rhombohedral BiSbTe3 (#160) by r²SCAN and r²SCAN+rVV10 -> static dielectric constant 105.0
rhombohedral HgCd2O3 (#166) by DFT (r2SCAN) -> static dielectric constant 12.1
half-Heusler LiMgBi (#216) by r²SCAN and r²SCAN+rVV10 -> static dielectric constant 14.3
orthorhombic Mg3Ta2O8 (#64) by DFT (r2SCAN) -> static dielectric constant 7.8
NaGaO2 (R-3m), +2% biaxial strain in the (0001) plane by DFT (PBEsol) -> static dielectric constant 12.1
tetragonal ordered CdS0.2Se0.8 (#119) by DFT (PBEsol) (remark: doubtful) -> static dielectric constant 11.3
triclinic ordered InPSTe2.5Se0.5 (#1), -0.5% [010] uniaxial strain by DFT (PBEsol) (remark: doubtful) -> static dielectric constant 19.4
orthorhombic ordered Cs0.25K0.75Cl (#65) by DFT (PBEsol) -> static dielectric constant 6.0
trigonal MgCd2S3 (#156) by DFT (r2SCAN) -> static dielectric constant 8.0
Mg3P2 (P-3m1) by r²SCANh -> static dielectric constant 20.1
triclinic Ba2Ni7F18 (#2) by r²SCAN+U and HSE06 -> static dielectric constant 6.9
monoclinic RuO(SO4) (#15) by r²SCAN and HSE06 -> static dielectric constant 22.1
monoclinic Tl3Cu3Ta2S8 (#5) by r²SCAN and r²SCAN+rVV10 -> static dielectric constant 16.3
scheelite ScVO4, biaxially strained by -0.75% in the (001) plane by DFT (PBEsol) -> static dielectric constant 22.3
trigonal Pb3Zr2TiO9 (#156) by DFT (r2SCAN) -> static dielectric constant 101.0
orthorhombic Cs2Mn3Te4 (#72) by r²SCAN+rVV10 and HSE06 -> static dielectric constant 7.9
Ba2YAlS5 (Cmc21) by r²SCAN and r²SCAN+rVV10 -> static dielectric constant 11.3
rhombohedral LiF2H (#166), biaxially strained by +4.5% in the (11-20) plane by DFT (PBEsol) (remark: doubtful) -> static dielectric constant 12.3
orthorhombic Ag2MnGeSe4 (#31) by r²SCAN+rVV10 and PBEsol+U -> static dielectric constant 11.5
LaMg3Bi3 (R-3) by r²SCAN and r²SCAN+rVV10 -> static dielectric constant 20.1
tetragonal BaO2 (#139) by DFT (r2SCAN) -> static dielectric constant 14.0; vs measured: static permittivity 10.7 (C11, at 2 MHz)
orthorhombic CsGeB3O7 (#33) by DFT (r2SCAN) -> static dielectric constant 5.5
orthorhombic BaZn2(BO3)2 (#19) by DFT (r2SCAN) -> static dielectric constant 11.2
NaCaLuH6 (P-6), -1.5% biaxial strain in the (0001) plane, other dimensions held by DFT (r2SCAN) -> static dielectric constant 10.7
SrOF (C2/m) by r²SCAN+D3(BJ) -> static dielectric constant 7.1
Ba4MgSi2N6 (Fddd) by DFT (r2SCAN) -> static dielectric constant 21.8
orthorhombic Ag2CdSiS4 (#31), +2.4% biaxial strain in (010), no Poisson relaxation by DFT (r2SCAN) -> static dielectric constant 9.5
hexagonal ScSeF (#194) by DFT (PBEsol) (remark: doubtful) -> static dielectric constant 41.4
hexagonal Al2(HPO3)3 (#176) by DFT (r2SCAN) -> static dielectric constant 5.0
Ag2F3 (C2/c) by r²SCAN and HSE06 -> static dielectric constant 10.6
orthorhombic GaF3 (#63) by DFT (r2SCAN) -> static dielectric constant 5.2
trigonal K2PtF6 (#164) by DFT (r2SCAN) -> static dielectric constant 6.0